Simulation summary

At the r2SCAN level, TeO2 (space group No. 205) shows a cell volume V (Z = 4) of 156.7 Å³ and a volume per atom of 13.06 Å³.